Calculated properties

rev-vdW-DF2 gives claudetite (As2O3) (P2_1/c) a unit-cell volume (20 atoms) of 318.2 Å³ and a volume per atom of 15.91 Å³.
SevenNet-0 (machine-learned potential) predicts that Cr2B (I4/mcm) has a unit-cell volume (Z = 4) of 112.7 Å³.
MACE-MPA-0+D3(BJ) (machine-learned potential) predicts that YSc3Rh4Te4 (P-43m) has a unit-cell volume of 248.5 Å³ and a number of atoms in the cell of 12.
r2SCAN+D3(BJ)-ATM gives C10H6S2 (P-1) a unit-cell volume of 405.0 Å³, a number of atoms in the cell of 36 and a volume per atom of 11.25 Å³.
PBE predicts that Cu2Sb-type MnAlGe has a unit-cell volume of 89.78 Å³, a number of atoms in the cell of 6 and a volume per atom of 14.96 Å³.
HSE06 gives La3YAu4Ge4 (C2/m) a unit-cell volume of 558.3 Å³ and a number of formula units Z of 2.
LAK gives Ag7In (Pmmm) a unit-cell volume of 159.7 Å³, a number of atoms in the cell of 8 and a volume per atom of 19.97 Å³.
HSE06 gives SrTaNO2 (Pmc2_1) a unit-cell volume (10 atoms) of 132.0 Å³ and a volume per atom of 13.20 Å³.
PBEsol gives CaBiSe2Br (C2/m) a unit-cell volume of 589.0 Å³, a number of formula units Z of 4 and a volume per atom of 29.45 Å³.
r2SCAN predicts that Ta2ReOs (Fm-3m) has a unit-cell volume of 256.5 Å³ and a number of atoms in the cell of 16.
PET-OMat-S (machine-learned potential) gives SrNiPdSi (P6_3mc) a unit-cell volume of 160.2 Å³ and a number of atoms in the cell of 8.
GFN1-xTB (tight binding) gives SnCSi14 (P-42m) a unit-cell volume (Z = 1) of 332.4 Å³ and a volume per atom of 20.78 Å³.
r2SCAN gives Ca2Zn7Al (P-4m2) a unit-cell volume (Z = 1) of 186.3 Å³ and a volume per atom of 18.63 Å³.
PBEsol gives Mg5Pd4Ni (P4/mmm) a unit-cell volume of 151.4 Å³, a number of formula units Z of 1 and a volume per atom of 15.14 Å³.
r2SCAN gives ErMo5 (P4/mmm) a unit-cell volume (Z = 1) of 102.4 Å³ and a volume per atom of 17.07 Å³.
r2SCAN+rVV10 gives Ca4TiN4 (P-1) a unit-cell volume (Z = 2) of 279.6 Å³ and a volume per atom of 15.53 Å³.
r2SCAN+rVV10 predicts that Ag2HgBr4 (Fd-3m) has a unit-cell volume (56 atoms) of 1583 Å³ and a volume per atom of 28.26 Å³.
r2SCAN gives GdMgCu (P-62m) a unit-cell volume of 195.2 Å³ and a number of atoms in the cell of 9.
PET-OMAD-S (machine-learned potential) predicts that Sr2IrPt3In4 (P-4m2) has a unit-cell volume (10 atoms) of 224.5 Å³.
vdW-DF-C09 predicts that AgAuIn2Bi2 (F222) has a unit-cell volume (24 atoms) of 595.2 Å³.
BEEF-vdW gives orthorhombic SiS2 (Ibam) a unit-cell volume (Z = 4) of 336.0 Å³.
vdW-DF-cx gives WCu (P4/nmm) a unit-cell volume of 55.85 Å³ and a number of formula units Z of 2.
SevenNet-0 (machine-learned potential) gives InGa3As4 (Pmm2) a unit-cell volume (8 atoms) of 201.3 Å³ and a volume per atom of 25.16 Å³.
SevenNet-0 (machine-learned potential) gives KLiNb2S6 (R3) a unit-cell volume (hexagonal axes) of 775.8 Å³ and a number of formula units Z of 3.
r2SCAN predicts that CaAu3B (P4mm) has a unit-cell volume of 88.86 Å³, a number of atoms in the cell of 5 and a volume per atom of 17.77 Å³.
r2SCAN+rVV10 gives Mg3HgTe4 (P-43m) a unit-cell volume of 262.8 Å³ and a number of atoms in the cell of 8.
rev-vdW-DF2 gives ZrNbGe2Sb2 (P4mm) a unit-cell volume of 124.2 Å³ and a number of atoms in the cell of 6.
AM05 predicts that Ag2Cu (I4/mcm) has a unit-cell volume of 184.0 Å³ and a number of atoms in the cell of 12.
LDA gives Sr2MoCrO6 (P4/mmm) (remark: not the ground state) a unit-cell volume (10 atoms) of 114.0 Å³ and a volume per atom of 11.40 Å³.
PBEsol gives TiSiAs (P4/nmm) a unit-cell volume (6 atoms) of 92.04 Å³.
PBEsol predicts that Rh2Al2Ge (C2/m) has a unit-cell volume (Z = 2) of 153.3 Å³ and a volume per atom of 15.33 Å³.
MACE-MPA-0 (machine-learned potential) gives LuGdIn2 (Fm-3m) a unit-cell volume of 424.3 Å³, a number of atoms in the cell of 16 and a volume per atom of 26.52 Å³.